Computed values

Task: estimate the DFT-LDA result for GaGeSb in R-3m, rhombohedral.
Answer: unit cell volume (hexagonal axes) 466.2 Å³, number of formula units Z 6 and volume per atom 25.90 Å³

Task: estimate the PET-MAD-S 1.6 (machine-learned potential) result for Mg3HgSTe3 in P3m1, trigonal.
Answer: cell volume (8 atoms) 249.8 Å³ and volume per atom 31.22 Å³

Task: estimate the r²SCAN result for fcc silver.
Answer: unit cell volume 69.08 Å³, number of atoms in the cell 4 and volume per atom 17.27 Å³

Task: estimate the r2SCAN+rVV10 result for Co2Au2Se5 in P2/m.
Answer: volume of the unit cell (Z = 2) 358.6 Å³ and volume per atom 19.92 Å³

Task: estimate the PET-OMat-S (machine-learned potential) result for Zr2NbMoC4 in R3m, rhombohedral.
Answer: cell volume V (hexagonal axes) 285.4 Å³, number of atoms in the cell 24 and volume per atom 11.89 Å³

Task: estimate the GFN1-xTB (tight binding) result for 4H-Si in P63/mmc.
Answer: unit-cell volume 176.0 Å³, number of atoms in the cell 8 and volume per atom 22.00 Å³

Task: estimate the HSE result for HfTiC in Fmmm, orthorhombic.
Answer: volume of the conventional unit cell 313.8 Å³, number of formula units Z 8 and volume per atom 13.07 Å³

Task: estimate the MACE-MPA-0 (machine-learned potential) result for La2Rh4CoBi3 in P-4m2, tetragonal.
Answer: unit cell volume (Z = 1) 221.9 Å³

Q: What does PET-OMAD-S (machine-learned potential) give for LaGaN2 in P3_121, trigonal?
A: The cell volume V is 180.5 Å³ and the number of atoms in the cell is 12.

Q: What does r²SCAN give for Hf3B2Bi in P6_3/mmc, hexagonal?
A: The unit cell volume (12 atoms) is 210.7 Å³.

Task: estimate the r2SCAN+U+rVV10 result for BaCuO2 in Cmcm.
Answer: conventional cell volume (16 atoms) 260.0 Å³

Task: estimate the r²SCAN result for CaNi2Ge3 in I4/mmm, tetragonal.
Answer: cell volume (24 atoms) 400.6 Å³

Task: estimate the GGA-PBE result for LiBaCuGe in P2_1/m, monoclinic.
Answer: cell volume V (Z = 2) 187.5 Å³ and volume per atom 23.44 Å³

Task: estimate the DFT-LDA result for Ni2CuAl5 in Imm2, orthorhombic.
Answer: unit-cell volume (16 atoms) 203.0 Å³

Q: What does DFT-LDA give for MnP-type rhodium germanide?
A: The cell volume V is 116.3 Å³ and the number of formula units Z is 4.

Task: estimate the r²SCAN result for CsBrClF in Cm, monoclinic.
Answer: unit cell volume 239.4 Å³ and number of formula units Z 2

Q: What does GGA-PBEsol give for Sc3RhRu2Ge3 in Amm2?
A: The unit cell volume (Z = 2) is 286.0 Å³.

Q: What does MACE-MPA-0 (machine-learned potential) give for Ca2SiO4 in P21/m?
A: The cell volume is 189.1 Å³ and the number of atoms in the cell is 14.

Task: estimate the GGA-PBE result for LuAuSn in F-43m.
Answer: unit cell volume 295.2 Å³, number of formula units Z 4 and volume per atom 24.60 Å³

Q: What does GGA-PBE give for α-tin monosulfide?
A: The unit cell volume (Z = 4) is 205.2 Å³ and the volume per atom is 25.65 Å³.

Task: estimate the r²SCAN result for Ta2MnCo3 in R-3m, rhombohedral.
Answer: volume of the conventional unit cell (hexagonal axes, Z = 3) 230.9 Å³

Q: What does r²SCAN give for HfCuAg2 in Pmmn?
A: The cell volume (Z = 2) is 133.3 Å³.

Q: What does PET-OMat-S (machine-learned potential) give for cobalt(II) telluride in P6_3/mmc, hexagonal?
A: The unit cell volume is 69.99 Å³ and the number of atoms in the cell is 4.

Q: What does PET-OMAD-S+D3(BJ) (machine-learned potential) give for LiBeP in R-3m, rhombohedral?
A: The conventional cell volume (hexagonal axes, 18 atoms) is 225.4 Å³.

Task: estimate the GGA-PBEsol result for LiCo4PBi2 in P4/mmm, tetragonal.
Answer: unit cell volume 151.3 Å³ and number of atoms in the cell 8

Q: What does r²SCAN give for Hf4Ta3Pb2C6 in P-3m1, trigonal?
A: The unit cell volume (15 atoms) is 222.8 Å³.

Task: estimate the HSE result for InGa4AlAs6 in Pmm2, orthorhombic.
Answer: cell volume V (Z = 1) 285.0 Å³ and volume per atom 23.75 Å³

Q: What does PET-MAD-S 1.6+D3(BJ) (machine-learned potential) give for HfRuI4Br2 in C2/m, monoclinic?
A: The unit cell volume is 525.7 Å³ and the number of atoms in the cell is 16.

Task: estimate the r2SCAN+rVV10 result for K2CuNbSe4 in Fddd.
Answer: volume of the conventional unit cell (64 atoms) 1819 Å³

Q: What does SCAN give for Tl2Te in C2/c?
A: The volume of the conventional unit cell (132 atoms) is 4501 Å³.

Task: estimate the GGA-PBEsol result for BaMoW2Se3 in P2_1/m, monoclinic.
Answer: cell volume V 305.9 Å³, number of atoms in the cell 14 and volume per atom 21.85 Å³

Q: What does MACE-MPA-0 (machine-learned potential) give for chromium diboride in P6_3/mmc, hexagonal?
A: The volume of the conventional unit cell is 94.05 Å³ and the number of formula units Z is 4.